Simulation summary

SnPb2Mg2S5 (R3m, rhombohedral), at p = 2 GPa; hybrid DFT (HSE06); calculated direct band gap: 1.166 eV
Rh3Er2Si (R-3m, rhombohedral); DFT (r2SCAN); ε″ (interband, 3 eV): 15; ε″ (interband, 5 eV): 8.7
TlOBr (Pmmn, orthorhombic); r2SCAN+rVV10; nearest-neighbour bond length d(Tl–O): 2.21 angstrom; nearest-neighbour bond length d(Tl–Br): 2.74 angstrom
ZnCd4Se2Te3(010) slab (Imm2, orthorhombic), 6.6 Å thick; DFT (PBEsol); γ_surf: 0.33 J/m2
In2Au2SeS3 (C2, monoclinic); r2SCAN+rVV10; CBM effective mass: 0.23 m_e
Pb3SnSe4 (I4/mmm); DFT (LDA); R(589 nm): 61.62 %; n(589 nm): 5.897; imaginary refractive index (589 nm): 3.727; n(193 nm): 1.029; imaginary refractive index (193 nm): 1.436
Al2Sr3As4 (C2/c, monoclinic), at p = 1.5 GPa; r2SCAN+D3(BJ); mean atomic volume: 25.8 Å3/atom
LiMgCrF6 (P-31c); hybrid DFT (HSE06); largest sphere-integrated Cr moment magnitude: 2.43 μ_B
Zr2MnSe4 (C2/m, monoclinic); DFT (r2SCAN); mean Bader atomic volume of manganese: 12.2 Å3; mean Bader atomic volume of zirconium: 14.2 Å3; mean Bader atomic volume of selenium: 28.9 Å3
NbInP2O8 (C2/m, monoclinic), at p = 6 GPa; r2SCAN+rVV10 (remark: doubtful: the gap is so narrow that the bands may be crossed or inverted); calculated band gap: 0.02 eV
Ag5Cu (P4/mmm, tetragonal); DFT (r2SCAN); density ρ: 10.2 g/cm³
ZnCa3O4 (Cmmm, orthorhombic); DFT (r2SCAN); m*h,∥c: 0.95 m_e; hole mass along the a-axis: 1.8 m_e; mh* along b: 11 m_e
Ga2IrMg8 (C2/m, monoclinic); DFT (r2SCAN); stiffness matrix element C44: 44.3 GPa; stiffness matrix element C55: 21.2 GPa; stiffness matrix element C66: 25.6 GPa; stiffness matrix element C15: -10.1 GPa; stiffness matrix element C25: -1.6 GPa; stiffness matrix element C35: 10.0 GPa
GaCoTb3S7 (P6_3, hexagonal); DFT (r2SCAN) (remark: 4f levels left out; 4f moments left out); rate of change of the band gap with pressure: -49.2 meV/GPa; calculated bandgap volume deformation potential αV: 3.29 eV; calculated volume deformation potential of the minimum direct band gap: 3.29 eV; d ln μ/d ln V of the magnetic moment μ: -0.02; bulk modulus under hydrostatic loading: 67.0 GPa
NaLa2OsO6 (P21/c), (11-3) surface, ending in O over 2 O; DFT (r2SCAN); on-site magnetic moment μ of the outermost Os atoms: 1.17 μ_B
Tl(0001) on top of HfO2(100) (polar orthorhombic hafnia type); r2SCAN+rVV10; film–substrate separation: 2.45 angstrom
MnK3O3Se (R3c, rhombohedral); DFT (r2SCAN); calculated band gap: 1.86 eV
MnV5Si2 (P-4m2, tetragonal); DFT (PBEsol); mean atomic volume: 12.1 Å3/atom
ScPd3/Ge(111) Schottky junction; DFT (r2SCAN); γ_int: 0.26 J/m2
amorphous Ge23In5Te72; r2SCAN+rVV10 (remark: a learned potential made the glass; this method failed its lab check; its conductivities tend to be low); thermal conductivity (Allen-Feldman, 100 K): 0.120 W m-1 K-1; thermal conductivity (Allen-Feldman, 150 K): 0.124 W m-1 K-1; thermal conductivity (Allen-Feldman, 200 K): 0.126 W m-1 K-1; thermal conductivity (Allen-Feldman, 250 K): 0.127 W m-1 K-1; thermal conductivity (Allen-Feldman, 400 K): 0.128 W m-1 K-1; thermal conductivity (Allen-Feldman, 500 K): 0.128 W m-1 K-1
cubic Laves phase Co2Hf; DFT (r2SCAN); d ln μ/d ln V of the magnetic moment μ: 1.53; bulk modulus under hydrostatic loading: 184 GPa; vs measured: bulk modulus 167 GPa
Tb2SeS2 (Pnma, orthorhombic); HSEsol; density ρ: 7.01 g/cm³; E_hull (compound itself excluded from the hull): -10 meV/atom
BaVP2O8 (C2/m, monoclinic); r2SCAN+U; stiffness matrix element C44: 48.8 GPa; stiffness matrix element C55: 42.0 GPa; stiffness matrix element C66: 52.2 GPa; stiffness matrix element C15: -19.7 GPa; stiffness matrix element C25: -14.0 GPa; stiffness matrix element C35: -8.8 GPa
double perovskite lanthanum zinc titanate, F(O) defect, 4e site (0.34, 0.22, 0.04); r2SCAN with HSE06 band edges (remark: further charges may be stable); 0–0 transition energy for hole capture starting from charge state 0: 3.89 eV; dFC (hole capture, initial charge state 0): 0.88 eV; mean phonon energy ħω for hole capture at q = 0: 69 meV; lower limit on the Huang–Rhys factor for hole capture by a center of charge 0: 12.8; classical activation energy for non-radiative capture of a hole by the defect with charge 0: 2.58 eV; peak emission energy Eem for hole capture at charge 0 (if radiative): 3.01 eV